Computed values

formula	symmetry	method	√⟨u²⟩ per Cartesian component for Ca at 298 K [Å]	√⟨u²⟩ per Cartesian component for Y at 298 K [Å]	√⟨u²⟩ per Cartesian component for Rh at 298 K [Å]	√⟨u²⟩ per Cartesian component for Zn at 298 K [Å]
CaYRh₂Zn	No. 44	r2SCAN	0.097	0.095	0.097	0.100